SmBCO (Ba2SmCu3O7) / r2SCAN meta-GGA / absorption of a small sphere in water (400 to 700 nm): 21 μm²/μm³ / absorption of a small sphere in water (700 to 1350 nm): 12 μm²/μm³